Computed values

| compound | space group | theory | remark | result |
|---|---|---|---|---|
| Ga5SnSb3Te | P1, triclinic | r2SCAN+rVV10 | - | magnetic moment per formula unit 0.00 μB |
| Zn7GeRuMo15O56 | P1 | r2SCAN meta-GGA | the magnetic order is undecided | total spin moment 2.00 μB/formula unit |